[r2SCAN] Pd5GaSi [P4/mmm]: CIELAB lightness L* = 84, CIE 1976 a* coordinate = -2, color parameter b* = 3, C* value in CIELAB color space = 4
[r2SCAN] Pd2Au3In [Fddd]: CIELAB lightness L* = 79, CIE 1976 a* coordinate = 2, color parameter b* = 9, C* value in CIELAB color space = 9
[r2SCAN] GaHf2Ni2 [Cmmm]: CIELAB lightness L* = 76, CIE 1976 a* coordinate = 3, color parameter b* = 3, C* value in CIELAB color space = 4
[r2SCAN] CuNi8Zr3 [R3m]: CIELAB lightness L* = 82, CIE 1976 a* coordinate = 1, color parameter b* = 4, C* value in CIELAB color space = 4
[r2SCAN] FeMn3N [Pm-3m]: CIELAB lightness L* = 75, CIE 1976 a* coordinate = 2, color parameter b* = 1, C* value in CIELAB color space = 2
[r2SCAN] Cu3GaY2 [Imm2]: CIELAB lightness L* = 84, CIE 1976 a* coordinate = -4, color parameter b* = 20, C* value in CIELAB color space = 21
[r2SCAN] CrMoTa6 [I4/mmm]: CIELAB lightness L* = 76, CIE 1976 a* coordinate = 2, color parameter b* = -1, C* value in CIELAB color space = 2
[r2SCAN] Mn2Au5 [C2/m]: CIELAB lightness L* = 82, CIE 1976 a* coordinate = 1, color parameter b* = 3, C* value in CIELAB color space = 3
[r2SCAN] Ca2Ga2Pd [C2/m]: CIELAB lightness L* = 81, CIE 1976 a* coordinate = 1, color parameter b* = 2, C* value in CIELAB color space = 2
[r2SCAN] TiV3C [Pnma]: CIELAB lightness L* = 78, CIE 1976 a* coordinate = 2, color parameter b* = 1, C* value in CIELAB color space = 3
[r2SCAN] CaCu5In [I-4m2]: CIELAB lightness L* = 85, CIE 1976 a* coordinate = 6, color parameter b* = 13, C* value in CIELAB color space = 14
[r2SCAN+rVV10] NiPdTe6 [R-3]: CIELAB lightness L* = 88, CIE 1976 a* coordinate = -2, color parameter b* = 1, C* value in CIELAB color space = 2
[r2SCAN] Mg3Pt12Sb [P4/mmm]: CIELAB lightness L* = 83, CIE 1976 a* coordinate = 1, color parameter b* = 3, C* value in CIELAB color space = 3
[r2SCAN] CoCuPdS4 [Imma]: CIELAB lightness L* = 76, CIE 1976 a* coordinate = -3, color parameter b* = 3, C* value in CIELAB color space = 4
[r2SCAN] CaLaRhGe2 [C2/m]: CIELAB lightness L* = 72, CIE 1976 a* coordinate = 1, color parameter b* = 0.00, C* value in CIELAB color space = 1
[r2SCAN] AgAu2Ca2 [P4/mbm]: CIELAB lightness L* = 86, CIE 1976 a* coordinate = -4, color parameter b* = 11, C* value in CIELAB color space = 12
[r2SCAN] Hf3Se4 [C2/m]: CIELAB lightness L* = 58, CIE 1976 a* coordinate = 11, color parameter b* = 3, C* value in CIELAB color space = 11
[r2SCAN] BiTl8 [I4/mmm]: CIELAB lightness L* = 88, CIE 1976 a* coordinate = 1, color parameter b* = 0.00, C* value in CIELAB color space = 1
[r2SCAN] Sc2Si [P4/nmm]: CIELAB lightness L* = 78, CIE 1976 a* coordinate = 0.00, color parameter b* = 2, C* value in CIELAB color space = 2
[r2SCAN] Cu6Ga4Sr [P-6m2]: CIELAB lightness L* = 85, CIE 1976 a* coordinate = 2, color parameter b* = 11, C* value in CIELAB color space = 11
[r2SCAN+rVV10] Nb2PtS6 [C2/m]: CIELAB lightness L* = 65, CIE 1976 a* coordinate = -1, color parameter b* = 0.00, C* value in CIELAB color space = 1
[r2SCAN] AlLa2Pt4Zn3 [P-4m2]: CIELAB lightness L* = 76, CIE 1976 a* coordinate = 8, color parameter b* = 2, C* value in CIELAB color space = 9
[r2SCAN] InPt2SnSr [P4/nmm]: CIELAB lightness L* = 82, CIE 1976 a* coordinate = -8, color parameter b* = 12, C* value in CIELAB color space = 14
[r2SCAN] B2MoNiW [Imm2]: CIELAB lightness L* = 78, CIE 1976 a* coordinate = 0.00, color parameter b* = 4, C* value in CIELAB color space = 4
[r2SCAN] CaGaPd4Sn2 [R-3m]: CIELAB lightness L* = 79, CIE 1976 a* coordinate = 2, color parameter b* = 12, C* value in CIELAB color space = 12
[r2SCAN] BaPt2 [P6/mmm]: CIELAB lightness L* = 74, CIE 1976 a* coordinate = 1, color parameter b* = -2, C* value in CIELAB color space = 2
[r2SCAN] AgBaSn [P6_3/mmc]: CIELAB lightness L* = 80, CIE 1976 a* coordinate = -8, color parameter b* = 42, C* value in CIELAB color space = 43
[r2SCAN] CuPd2Si4 [R-3m]: CIELAB lightness L* = 78, CIE 1976 a* coordinate = 3, color parameter b* = 2, C* value in CIELAB color space = 3
[r2SCAN] W4Mo3 [I4/mmm]: CIELAB lightness L* = 80, CIE 1976 a* coordinate = 0.00, color parameter b* = 2, C* value in CIELAB color space = 2
[r2SCAN] CeOsSi [P4/nmm]: CIELAB lightness L* = 71, CIE 1976 a* coordinate = 5, color parameter b* = -2, C* value in CIELAB color space = 6
[r2SCAN+rVV10] Au2PdTe6 [P-31m]: CIELAB lightness L* = 93, CIE 1976 a* coordinate = -1, color parameter b* = 5, C* value in CIELAB color space = 5
[r2SCAN] CaPPt3 [I4mm]: CIELAB lightness L* = 77, CIE 1976 a* coordinate = 8, color parameter b* = 0.00, C* value in CIELAB color space = 8